First-principles data

Crystal	Symmetry	Method	Volume of the unit cell (Z = 1) [Å³]
Ge1 Ni1 Zn1	Pmmm	SevenNet-0 (machine-learned potential)	45.54